Computed values

With r2SCAN, we obtain for IrZrGe [Pnma] a density of 11.75 g cm⁻³, a decomposition energy (negative if stable) of -96 meV/atom, a cohesive energy of 6.53 eV per atom and an electronic density of states at the Fermi level N(E<sub>F</sub>) of 0.58 per eV per atom.
Calculations on Ti<sub>6</sub>GaMgN<sub>8</sub> [P4mm] (spin polarization neglected) with r2SCAN yield a density of 5.38 g cm⁻³, a cohesive energy of 6.05 eV per atom and an electronic density of states at the Fermi level N(E<sub>F</sub>) of 0.301 per eV per atom.
With a learned potential, we obtain for Mg<sub>0.64</sub>Si<sub>0.36</sub>O<sub>x</sub> glass a density of 2.762 g cm⁻³, a total atomic number density of 82.757 atoms/nm³ and an average coordination number of the cations of 4.549.
With r2SCAN+U, we obtain for TiFeLaBaO<sub>6</sub> [F-43m] a density of 6.34 g cm⁻³.
With r2SCAN, we obtain for Al<sub>13</sub>Rh<sub>4</sub> [C2/m] a density of 4.82 g cm⁻³, a decomposition energy (negative if stable) of 10 meV/atom, a cohesive energy of 4.68 eV per atom and an electronic density of states at the Fermi level N(E<sub>F</sub>) of 0.25 per eV per atom.
With r2SCAN+rVV10, we obtain for amorphous Zn65Ga20Ge15 oxide (remark: a learned potential made the glass) a density of 5.30 g cm⁻³.
With r2SCAN+rVV10, we obtain for wurtzite-kesterite copper zinc silicon selenide a density of 5.34 g cm⁻³, a decomposition energy (negative if stable) of 0 meV/atom and a cohesive energy of 3.67 eV per atom. As measured, Cu2ZnSiSe4 (Pmn21) has a density of 5.25 g/cm³.
With r2SCAN+rVV10, we obtain for Cu2ZnSnTe2Se2 [C2] a density of 5.91 g cm⁻³, a decomposition energy (negative if stable) of 43 meV/atom and a cohesive energy of 3.31 eV per atom.
With r2SCAN, we obtain for SnVNbC [P-3m1] a density of 7.73 g cm⁻³, a decomposition energy (negative if stable) of 34 meV/atom, a cohesive energy of 5.92 eV per atom and an electronic density of states at the Fermi level N(E<sub>F</sub>) of 0.52 per eV per atom.
Calculations on NbLiN<sub>2</sub> [R-3m] with SCAN yield a density of 5.13 g cm⁻³.
With r2SCAN+D3(BJ), we obtain for ZrHfH<sub>4</sub>S<sub>4</sub> [C2/m] a density of 3.482 g cm⁻³, a mean NN distance of 1.822 Å, a lattice parameter a of 17.67 Å, a b-axis lattice constant of 3.650 Å, a c lattice constant of 6.316 Å and a lattice parameter β (conventional cell) of 109.8 deg.
Calculations on Al<sub>12</sub>LaO<sub>19</sub> [P6<sub>3</sub>mc] with r2SCAN yield a density of 4.26 g cm⁻³, a decomposition energy (negative if stable) of 68 meV/atom, a cohesive energy of 6.41 eV per atom and an electronic density of states at the Fermi level N(E<sub>F</sub>) of 0.11 per eV per atom.
Calculations on Ag<sub>3</sub>MnTi<sub>4</sub> [P4/mmm] with r2SCAN yield a density of 7.320 g cm⁻³, a mean NN distance of 2.755 Å, a lattice parameter a of 2.939 Å, a c lattice constant of 14.96 Å and an average nearest-neighbor distance at the 14-coordinate Ag site of 3.045 Å.
Calculations on Sn<sub>2</sub>Ti<sub>5</sub>N<sub>3</sub> [R-3m] with r2SCAN yield a density of 6.48 g cm⁻³, a decomposition energy (negative if stable) of 26 meV/atom, a cohesive energy of 5.73 eV per atom and an electronic density of states at the Fermi level N(E<sub>F</sub>) of 0.67 per eV per atom.
With r2SCAN, we obtain for Au<sub>3</sub>IrKC<sub>6</sub>N<sub>6</sub> [P312] a density of 5.253 g cm⁻³, a mean NN distance of 1.466 Å, a lattice parameter a of 6.938 Å, a c lattice constant of 7.418 Å and an average nearest-neighbor distance at the 6-coordinate Ir site of 1.997 Å.
With HSE06, we obtain for Al<sub>3</sub>GaP<sub>2</sub>Sb<sub>2</sub> [Cm] a density of 3.851 g cm⁻³, a mean NN distance of 2.447 Å, a lattice parameter a of 13.69 Å, a b-axis lattice constant of 4.105 Å, a c lattice constant of 7.106 Å and a lattice parameter β (conventional cell) of 99.99 deg.
With r2SCAN, we obtain for AlSi<sub>3</sub>C<sub>3</sub>N [R3m] a density of 3.23 g cm⁻³, a decomposition energy (negative if stable) of 30 meV/atom and a cohesive energy of 6.26 eV per atom.
Calculations on In<sub>3</sub>AlN<sub>3</sub>As [Pm] with r2SCAN+rVV10 yield a density of 6.128 g cm⁻³, a mean NN distance of 2.106 Å, a lattice parameter a of 5.850 Å, a b-axis lattice constant of 3.504 Å, a c lattice constant of 6.469 Å and a lattice parameter β (conventional cell) of 93.47 deg.
Calculations on Si<sub>0.63</sub>Mg<sub>0.37</sub>O<sub>x</sub> glass with r2SCAN+rVV10 (remark: a learned potential made the glass) yield a density of 2.60 g cm⁻³.
Calculations on CoNi2OsRhPt4 [I4mm] with r2SCAN yield a density of 17.00 g cm⁻³, a decomposition energy (negative if stable) of 31 meV/atom, a cohesive energy of 5.67 eV per atom and an electronic density of states at the Fermi level N(E<sub>F</sub>) of 0.93 per eV per atom.
Calculations on CoSbSe [P2<sub>1</sub>3] with r2SCAN yield a density of 7.96 g cm⁻³, a decomposition energy (negative if stable) of 26 meV/atom and a cohesive energy of 3.54 eV per atom. In the lab, CoSbSe (marcasite type, Pnnm) shows a density of 7.68 g/cm³ (298 K, X-ray density).
Calculations on Ga<sub>4</sub>Fe<sub>3</sub> [C2/m] with r2SCAN yield a density of 7.73 g cm⁻³, a decomposition energy (negative if stable) of -1 meV/atom, a cohesive energy of 3.73 eV per atom and an electronic density of states at the Fermi level N(E<sub>F</sub>) of 0.35 per eV per atom. Measurements on it find a density of 7.58 g/cm³ (Ga4Fe3 type, monoclinic, direct density measurement).
Calculations on GePb<sub>4</sub>C<sub>4</sub>Sn [I-4] with r2SCAN yield a density of 8.783 g cm⁻³, a mean NN distance of 2.301 Å, a lattice parameter a of 8.598 Å, a c lattice constant of 5.464 Å and an average distance d<sub>avg</sub> from Pb to the 3 nearest atoms of 2.331 Å.
Calculations on Zn<sub>4</sub>MgSe<sub>2</sub>Te<sub>3</sub> [R3m] with r2SCAN yield a density of 5.067 g cm⁻³, a mean NN distance of 2.558 Å, a lattice parameter a of 4.236 Å, a c lattice constant of 52.28 Å and an average nearest-neighbor distance at the 4-coordinate Zn site of 2.574 Å.